Computed values

Na$_{4}$(BrO$_{3}$)(ClO$_{3}$)$_{3}$ (R3) by r²SCAN => nearest neighbours (Cl–O) 1.49 Å, nearest neighbours (Br–O) 1.66 Å, nearest neighbours (Na–O) 2.36 Å
Rb$_{4}$Sc$_{3}$PuTe$_{8}$ (R$\bar{3}$m) by r²SCAN+rVV10 => nearest neighbours (Sc–Te) 2.97 Å, nearest neighbours (Pu–Te) 3.11 Å, nearest neighbours (Rb–Te) 3.52 Å